Simulation summary

formula, symmetry, theory, result
MgZnSiGeO6, No. 146, PET-OMat-S (machine-learned potential), cell volume (hexagonal axes) 290.7 Å³; number of formula units Z 3; volume per atom 9.690 Å³
TaSi5C6, No. 156, GFN1-xTB (tight binding), cell volume 140.5 Å³; number of atoms in the cell 12
Hg3Te2Br2, No. 199, r²SCAN+rVV10, cell volume (28 atoms) 877.8 Å³
Ba2Ti3O8, No. 100, r²SCAN, cell volume (26 atoms) 431.1 Å³
In3GaP4, No. 215, r²SCAN+rVV10, cell volume 192.4 Å³; number of formula units Z 1
NbZr5C6, No. 164, PBEsol, cell volume 148.9 Å³; number of formula units Z 1; volume per atom 12.41 Å³
TiZnIr2, No. 123, LDA, cell volume (4 atoms) 54.11 Å³; volume per atom 13.53 Å³
tungsten triselenide, No. 221, PET-OMAD-S (machine-learned potential), cell volume (Z = 1) 116.6 Å³
ordered GaP0.5As0.5, No. 8, rSCAN, cell volume (16 atoms) 346.9 Å³
PdAsPO6, No. 149, r²SCAN, cell volume (9 atoms) 89.46 Å³
ScVO2F2, C2/c, PBE+U, cell volume 328.3 Å³; number of atoms in the cell 24; volume per atom 13.68 Å³
ordered PbZr0.5Ti0.5O3, No. 107, r²SCAN+rVV10, cell volume 267.6 Å³; number of atoms in the cell 20; volume per atom 13.38 Å³
paraelectric antimony sulfoiodide, -, PBEsol, cell volume 347.9 Å³; number of formula units Z 4
Al6As5Sb, No. 115, r²SCAN+rVV10, cell volume (Z = 1) 285.0 Å³; volume per atom 23.75 Å³
SnPb4C3Ge2, No. 156, PBEsol, cell volume (Z = 1) 219.2 Å³
MgPb4Se2Te3, I-4m2, r²SCAN+SOC, cell volume (20 atoms) 798.7 Å³; volume per atom 39.94 Å³
Al5As4Bi, No. 82, HSE06, cell volume 488.0 Å³; number of formula units Z 2; volume per atom 24.40 Å³
InGa3As4, No. 221, PBEsol, cell volume 158.3 Å³; number of formula units Z 1
Te2TiO6, No. 14, SevenNet-0 (machine-learned potential), cell volume (18 atoms) 316.4 Å³; volume per atom 17.58 Å³
CoCu, No. 65, LDA, cell volume 42.20 Å³; number of formula units Z 2
Pb3ZnSeTe3, No. 38, HSE06, cell volume (16 atoms) 528.4 Å³; volume per atom 33.03 Å³
Ba2Lu2O5, No. 123, PBEsol, cell volume (Z = 1) 151.3 Å³
LaLuTi2O6, I-42m, PBEsol, cell volume (20 atoms) 228.9 Å³
KC3O5N4H, No. 2, r²SCAN, cell volume (28 atoms) 346.1 Å³